With DFT (LDA), we obtain for TiCl4 (titanic chloride) (P2/c, No. 13) a unit cell volume (Z = 2) of 223.1 Å³. Calculations on defect chalcopyrite zinc aluminum telluride with r²SCAN+rVV10 yield a unit cell volume of 425.7 Å³ and a number of formula units Z of 2. With PBE+D3(BJ), we obtain for In2SbAs (P4mm, No. 99) a unit cell volume of 102.3 Å³, a number of formula units Z of 1 and a volume per atom of 25.58 Å³. Calculations on Sb3AsAg4Se8 (R-3m) with DFT (PBEsol) yield a unit cell volume (hexagonal axes, 48 atoms) of 1068 Å³ and a volume per atom of 22.25 Å³. With DFT (PBE), we obtain for BiSbSe3 (Immm) a unit cell volume (20 atoms) of 554.4 Å³. Calculations on Rb2AgInCl6 double perovskite (Fm-3m, No. 225) with DFT (PBEsol) yield a unit cell volume (40 atoms) of 1092 Å³ and a volume per atom of 27.30 Å³. Calculations on α-aluminium hydride with DFT (r2SCAN) yield a unit cell volume (hexagonal axes) of 199.2 Å³, a number of atoms in the cell of 24 and a volume per atom of 8.300 Å³. With SevenNet-0 (machine-learned potential), we obtain for TlTaF6 (R-3m, No. 166) a unit cell volume (hexagonal axes) of 443.8 Å³ and a number of formula units Z of 3.